At the vdW-DF2 level, Sn4Ru6Pd in #156 (at p = 6 GPa) (remark: doubtful) shows a mean atomic volume of 18.0 A^3/atom. At the r²SCAN+rVV10 level, Bi2TaTi in #12 shows a mean atomic volume of 22.5 A^3/atom. According to r²SCAN, SrAu2SnSe4 in I222 (at 2 GPa) has a mean atomic volume of 26.9 A^3/atom. According to r²SCAN, La3RhAg in P-1 has a mean atomic volume of 29.3 A^3/atom. At the GGA-PBEsol level, ZnAl2SiO6 in R3 shows a mean atomic volume of 8.7 A^3/atom. According to BEEF-vdW, Ag3SbO4 in #218 has a mean atomic volume of 16.5 A^3/atom. According to r²SCAN, RbH3Te in #58 has a mean atomic volume of 21.6 A^3/atom. According to r²SCAN, Sn2AuBa8 in #12 has a mean atomic volume of 45.0 A^3/atom.